{"formula": "Sc6Si2GeBr6", "sg": "C2/m", "xc": "rev-vdW-DF2", "unit-cell volume [Å³]": 727.1, "number of atoms in the cell": 30}
{"formula": "AgGaCl₄", "sg": "I4̄, #82", "xc": "r2SCAN", "cell volume V [Å³]": 342.3, "number of formula units Z": 2, "volume per atom [Å³]": 28.53}
{"formula": "AuSe2", "sg": "Pnnm", "xc": "PET-OMat-S (machine-learned potential)", "unit cell volume [Å³]": 163.5, "number of atoms in the cell": 6}
{"formula": "Ni₃Ge", "sg": "P6₃/mmc, #194", "xc": "r2SCAN", "cell volume V (8 atoms) [Å³]": 88.25}
{"formula": "K₂Pt", "sg": "Fm3̄m, #225", "xc": "PET-MAD-S 1.6 (machine-learned potential)", "unit cell volume [Å³]": 426.6, "number of formula units Z": 4}
{"formula": "C2Cl4N3P", "sg": "Cmcm", "xc": "r2SCAN+rVV10", "unit-cell volume (Z = 4) [Å³]": 759.5, "volume per atom [Å³]": 18.99}
{"formula": "CsRbSnI₆", "sg": "I4̄m2, #119", "xc": "LAK", "remark": "doubtful", "conventional cell volume (Z = 2) [Å³]": 821.7}
{"formula": "Cr₃Fe₅", "sg": "Cmmm, #65", "xc": "revTPSS", "remark": "doubtful", "unit-cell volume (16 atoms) [Å³]": 171.5}